GGA-PBE run on Mn2FeSi (space group F-43m) finished: average volume per atom = 10.9 Å³ per atom
r²SCAN run on C1 Mo1 Ta1 (space group P3m1), spin polarisation off finished: average volume per atom = 13.1 Å³ per atom
r2SCAN+U run on Pb2MnWO6 (space group R3m) finished: average volume per atom = 13.7 Å³ per atom
GGA-PBE run on ordered K1.75Na0.25O (space group P-43m) finished: average volume per atom = 21.7 Å³ per atom